* Ca2Ni3CuSi2 (P3m1), (10-10) surface, ending in half a plane of CaNiCu over CaNi2: r2SCAN work function φ 3.4 eV
* Cr2Rh5, (001) slab, thickness ≈ 10 Å, indexed as {11-23} in the underlying hexagonal cell, Au substituted for the outermost Rh: r2SCAN (remark: doubtful) work function φ 4.6 eV
* TmIrSn(11-21) slab (P-62m, no. 189), terminated by 2 Ir, with 2 Tm beneath: r2SCAN work function φ 4.0 eV
* ZrRhGe(210) slab (Pnma, no. 62): r2SCAN work function φ 4.4 eV
* Rh2CoSn(101) slab (I4/mmm, no. 139), terminated by half a layer of Co, with Rh beneath: r2SCAN work function φ 4.2 eV
* V4Cr5(110) slab (I4/mmm, no. 139), film thickness 12.2 Å: HSEsol work function φ 5.0 eV
* Fe3Pd4Cu (P4/mmm), (103) surface: r2SCAN work function φ 4.6 eV
* SrCu2Ga5(011) slab (Immm, no. 71), terminated by half a layer of Sr, with Ga beneath: r2SCAN work function φ 2.8 eV
* HfZr4N(111) slab (C2/c, no. 15): r2SCAN work function φ 3.6 eV
* CaAuBi2(100) slab (I4/mmm, no. 139), film thickness 11.7 Å: HSE06 work function φ 4.0 eV
* TaWMoSe6 (Cm, no. 8), nanosheet, 1 monolayer: rVV10 work function φ 5.4 eV
* ZnTi4N3(001) slab (Cmcm, no. 63): r2SCAN work function φ 3.4 eV
* Rh2P (Fm-3m), (111) surface: PBEsol work function φ 4.8 eV
* LiPdH3(110) slab (Pm-3m, no. 221): r2SCAN work function φ 4.4 eV
* YRuGa3(111) slab (Pm-3m, no. 221), terminated by half a layer of Y, with 3 Ga beneath: r2SCAN work function φ 3.3 eV
* Fe3Ge (Pm-3m), (111) surface: r2SCAN work function φ 4.7 eV